- Mg31Zn8GeO40 [P4/m]: r2SCAN unit cell volume (Z = 1) 760.8 Å³
- V5Ru3 [P4/mmm]: r2SCAN unit cell volume (8 atoms) 105.9 Å³
- Cu2MnS3 [Cmc2_1]: r2SCAN cell volume (24 atoms) 437.5 Å³
- Sn3GeBr8 [R-3m]: r2SCAN+rVV10 volume of the conventional unit cell (hexagonal axes) 1181 Å³, number of formula units Z 3
- ZrSeS [P3m1]: PBE+D3 cell volume 69.27 Å³, number of formula units Z 1
- Ir2GaAl [P4/mmm]: r2SCAN cell volume 54.52 Å³, number of formula units Z 1
- fcc Ga: PBEsol cell volume (4 atoms) 70.92 Å³
- SbF4 [P2_1/c]: r2SCAN+rVV10 unit cell volume (80 atoms) 1207 Å³, volume per atom 15.09 Å³
- Sc3YIn2B3N9 [P31m]: PBEsol volume of the conventional unit cell (18 atoms) 199.2 Å³
- (H3O)UO2(PO4) [P2_1]: r2SCAN+rVV10 volume of the conventional unit cell (24 atoms) 299.8 Å³
- Sc5Te8 [C2/m]: r2SCAN volume of the conventional unit cell 801.6 Å³, number of formula units Z 2, volume per atom 30.83 Å³
- InAlN2 [P3m1]: PBEsol volume of the conventional unit cell (12 atoms) 155.0 Å³, volume per atom 12.91 Å³
- La3Sn2Si [C2/c]: r2SCAN unit cell volume (Z = 4) 725.3 Å³
- Sc2Au2CdCu [I4/mmm]: BEEF-vdW conventional cell volume (Z = 4) 454.1 Å³
- CsCu2NbSe4 [Ama2]: r2SCAN+rVV10 conventional cell volume (Z = 4) 867.2 Å³, volume per atom 27.10 Å³
- stannite Cu2ZnGeS4 [I-42m]: r2SCAN unit cell volume 296.3 Å³, number of atoms in the cell 16
- Ba2CaF6 [Immm]: PBEsol volume of the conventional unit cell 309.2 Å³, number of atoms in the cell 18, volume per atom 17.18 Å³
- Ta3AsO10 [P1]: r2SCAN unit cell volume 156.7 Å³, number of formula units Z 1
- CsSnI3 [P4/mbm]: r2SCAN+rVV10 conventional cell volume 459.1 Å³, number of formula units Z 2, volume per atom 45.91 Å³
- BiZn7O3F13 [P21]: r2SCAN+rVV10 unit-cell volume (48 atoms) 561.1 Å³
- rock-salt CaTe [Fm-3m]: PBE+SOC volume of the conventional unit cell (8 atoms) 263.1 Å³, volume per atom 32.89 Å³
- Fe6Al7 [R-3m]: r2SCAN unit-cell volume (hexagonal axes, 78 atoms) 1029 Å³
- BiVC2 [P6_3mc]: PBE+D3(BJ) conventional cell volume 132.2 Å³, number of formula units Z 2
- TiAg3Al8 [C222]: PET-OMat-S (machine-learned potential) unit cell volume 442.2 Å³, number of formula units Z 2
- BeZnO2 [I-42d]: LDA volume of the unit cell 138.0 Å³, number of atoms in the cell 16, volume per atom 8.625 Å³
- L12 CrPt3 [Pm-3m]: PBEsol volume of the unit cell 57.51 Å³, number of formula units Z 1
- Rb3TiF7 [P4/mbm]: PET-MAD-S 1.6 (machine-learned potential) volume of the conventional unit cell (22 atoms) 385.9 Å³
- GaAl2N3 [P3m1]: PBEsol unit-cell volume (Z = 1) 64.76 Å³
- CaZn2O3 [Immm]: LDA volume of the unit cell (12 atoms) 132.3 Å³
- Sn2HfGeP4 [Cm]: r2SCAN volume of the unit cell 422.1 Å³, number of formula units Z 2
- LiPtGaCl6 [P-31c]: PBEsol unit-cell volume 354.3 Å³, number of formula units Z 2
- CsNbWO5F2 [P1]: r2SCAN+rVV10 cell volume V (30 atoms) 473.1 Å³